First-principles data

With DFT (r2SCAN), we obtain for Rh₂Zn₃ (No. 83) an ε′(633 nm) of -4.0 and a dielectric loss factor ε″ at 633 nm wavelength of 20.

Calculations on Te₂Tm (No. 129) with r²SCAN+rVV10 yield an ε′(633 nm) of 5.2 and a dielectric loss factor ε″ at 633 nm wavelength of 4.1.

With r²SCAN+rVV10, we obtain for CsRb2Te2 (Cmcm) an ε′(633 nm) of 4.2 and a dielectric loss factor ε″ at 633 nm wavelength of 0.15.

Calculations on MgCoRhGa (F-43m) with DFT (r2SCAN) yield an ε′(633 nm) of -9.7 and a dielectric loss factor ε″ at 633 nm wavelength of 21.

Calculations on Al₅BaLa₄ (No. 123) with DFT (r2SCAN) yield an ε′(633 nm) of -3.7 and a dielectric loss factor ε″ at 633 nm wavelength of 23.

Calculations on Ag₇Al₃ (No. 25) with DFT (r2SCAN) yield an ε′(633 nm) of -25 and a dielectric loss factor ε″ at 633 nm wavelength of 21.

Calculations on Be₁₂Co (No. 139) with DFT (r2SCAN) yield an ε′(633 nm) of 3.7 and a dielectric loss factor ε″ at 633 nm wavelength of 19.

Calculations on PdSe₂ (No. 12) with DFT (r2SCAN) yield an ε′(633 nm) of -1.8 and a dielectric loss factor ε″ at 633 nm wavelength of 18.

With DFT (r2SCAN), we obtain for PdPtZn (No. 107) an ε′(633 nm) of -7.9 and a dielectric loss factor ε″ at 633 nm wavelength of 16.

With DFT (r2SCAN), we obtain for La2Ir3PtAl4 (P-4m2) an ε′(633 nm) of 1.4 and a dielectric loss factor ε″ at 633 nm wavelength of 17.

Calculations on CaIr₄Mg₈ (No. 139) with DFT (r2SCAN) yield an ε′(633 nm) of -2.7 and a dielectric loss factor ε″ at 633 nm wavelength of 12.

Calculations on Ir₄ScZn₈ (No. 139) with DFT (r2SCAN) yield an ε′(633 nm) of -3.1 and a dielectric loss factor ε″ at 633 nm wavelength of 7.6.

Calculations on GeLa₂Pd₂ (No. 15) with DFT (r2SCAN) yield an ε′(633 nm) of 1.2 and a dielectric loss factor ε″ at 633 nm wavelength of 21.

With DFT (r2SCAN), we obtain for Ca2RhPt3Si4 (P-4m2) an ε′(633 nm) of -5.3 and a dielectric loss factor ε″ at 633 nm wavelength of 16.

With DFT (r2SCAN), we obtain for CrMgRu₂ (No. 123) an ε′(633 nm) of -1.9 and a dielectric loss factor ε″ at 633 nm wavelength of 38.

With DFT (r2SCAN), we obtain for Au₂SiSrZn (No. 119) an ε′(633 nm) of -2.8 and a dielectric loss factor ε″ at 633 nm wavelength of 23.

Calculations on CuGeSe₃ (No. 12) with r²SCAN+rVV10 yield an ε′(633 nm) of 5.6 and a dielectric loss factor ε″ at 633 nm wavelength of 7.7.

With r²SCAN+rVV10, we obtain for AsFrRb₂ (No. 63) an ε′(633 nm) of 4.5 and a dielectric loss factor ε″ at 633 nm wavelength of 6.2.

Calculations on La2SnTe (R-3m) with r²SCAN+rVV10 yield an ε′(633 nm) of 6.8 and a dielectric loss factor ε″ at 633 nm wavelength of 11.

Calculations on AlOs₂V₂ (No. 139) with DFT (r2SCAN) yield an ε′(633 nm) of 27 and a dielectric loss factor ε″ at 633 nm wavelength of 27.

With DFT (r2SCAN), we obtain for GaMg₄Pd₅ (No. 123) an ε′(633 nm) of -9.7 and a dielectric loss factor ε″ at 633 nm wavelength of 8.0.

With DFT (r2SCAN), we obtain for FeNb₄P (No. 124) an ε′(633 nm) of 4.4 and a dielectric loss factor ε″ at 633 nm wavelength of 31.

With DFT (r2SCAN), we obtain for Pd₄Pt₂Zn (No. 12) an ε′(633 nm) of -18 and a dielectric loss factor ε″ at 633 nm wavelength of 21.

Calculations on InMg₃Sn₂ (No. 65) with DFT (r2SCAN) yield an ε′(633 nm) of -12 and a dielectric loss factor ε″ at 633 nm wavelength of 23.